Simulation summary

monoclinic ordered Sc4SnSe1.5S1.5 (C2/m, No. 12) by PET-MAD-S 1.6 (machine-learned potential) => V/N 20.7 Å^3/atom